Simulation summary

1. triclinic CdSnGeAsP in #1, hole-type charge carriers: r2SCAN + spin-orbit coupling (remark: The undoped crystal's own electrons and holes change the coefficient by 10 μV/K or more up to 10²⁰ per cm³ at 300 K, up to 10²⁰ at 600 K and up to 10²⁰ at 900 K, and the second set's often at heavier doping and lower temperature too. Those values, of which some even have their sign reversed, hang on the overlap, and on giving electrons and holes the same relaxation time. r2SCAN can close a real gap. HSE06 gives these bands a gap of 0.04 eV) thermopower S with 1e+18 carriers/cm³ at 900 K -36 μV/K, thermopower S with 1e+19 carriers/cm³ at 900 K -30 μV/K, thermopower S with 1e+20 carriers/cm³ at 900 K 28 μV/K, thermopower S with 1e+21 carriers/cm³ at 900 K 86 μV/K
2. KAgSe in P4/nmm, electrons: r2SCAN + spin-orbit coupling (remark: The undoped crystal's own electrons and holes change the coefficient by 10 μV/K or more up to 10¹⁸ per cm³ at 900 K, and the second set's often at heavier doping and lower temperature too. Those values hang on the gap, and on giving electrons and holes the same relaxation time. r2SCAN usually makes a gap too narrow. HSE06 gives these bands a gap of 1.34 eV) thermopower S with 1e+18 carriers/cm³ at 900 K -421 μV/K, thermopower S with 1e+19 carriers/cm³ at 900 K -244 μV/K, thermopower S with 1e+20 carriers/cm³ at 900 K -94 μV/K